Calculated properties

Sc2Cu2Ge3 (Cmcm) | r2SCAN | E above hull: 44 meV/atom | atomization energy per atom: 4.49 eV/atom | electronic DOS g(E_F): 0.26 per eV per atom | Sommerfeld constant without mass enhancement: 4.27 mJ/(mol K²) | ρ: 6.29 g/cm3
Mg4MnPt15 (P4/mmm) | r2SCAN | E above hull: 0.0 meV/atom | atomization energy per atom: 5.37 eV/atom | electronic DOS g(E_F): 0.84 per eV per atom | Sommerfeld constant without mass enhancement: 39.6 mJ/(mol K²) | ρ: 16.92 g/cm3 | formation energy E_f calculated with spin–orbit coupling (SOC): -0.576 eV/atom
amorphous Si69Al31 oxynitride with 65% N | r²SCAN+rVV10 (remark: a learned potential made the glass) | vibrational contribution to the entropy at room temperature: 1.35 k_B per atom | vibrational zero-point energy: 105 meV/atom
W3MoB4 (Imm2) | r2SCAN | E above hull: 0.0 meV/atom | atomization energy per atom: 7.21 eV/atom | electronic DOS g(E_F): 0.29 per eV per atom | Sommerfeld constant without mass enhancement: 5.44 mJ/(mol K²) | ρ: 13.88 g/cm3 | formation energy E_f calculated with spin–orbit coupling (SOC): -0.402 eV/atom
Hf0.76Y0.18La0.06O1.276N0.403 glass | r²SCAN+rVV10 (remark: a learned potential made the glass) | vibrational contribution to the entropy at room temperature: 2.57 k_B per atom | vibrational zero-point energy: 64.6 meV/atom
Y4Co4InGa (C2/m) | PBEsol+DMFT | electronic specific-heat coefficient γ: 31.11 mJ/(mol K²)
Ba2RhNi (R3m), (11-20) surface, 6.4 Å film | PBEsol+DMFT | electronic specific-heat coefficient γ: 16.700 mJ/(mol K²)
Na3Sr(O2)4 (Fmmm) | r2SCAN | E above hull: 46 meV/atom | atomization energy per atom: 3.43 eV/atom | electronic DOS g(E_F): 0.54 per eV per atom | Sommerfeld constant without mass enhancement: 15.2 mJ/(mol K²) | ρ: 2.95 g/cm3